DFT results

## Mg4Mn4Sn3Ge (#107)
PET-OMat-S (machine-learned potential) results
cell volume V (24 atoms): 457.4 Å³